DFT results

Formula, Space group, Method, Magnetic moment [μB per formula unit]
LuCuS2, "P6_3mc, no. 186", HSEsol, 0.00
Au2TaF3, "C2/m, no. 12", r²SCAN, 0.00